DFT results

We ran the Boltzmann equation for a metal (r2SCAN, scaled by Ziman's formula, with PBEsol's spin-orbit correction) on AgSbTe (C2/m) and found that its r2SCAN Ziman electron-phonon resistivity at 77 K, SOC-corrected where applicable is 27.44 uOhm cm.
We ran the Boltzmann equation for a metal (r2SCAN, scaled by Ziman's formula, with PBEsol's spin-orbit correction) on zirconium aluminum antimonide (Zr10Al3Sb3) (P-62m) and found that its r2SCAN Ziman electron-phonon resistivity at 77 K, SOC-corrected where applicable is 10.65 uOhm cm.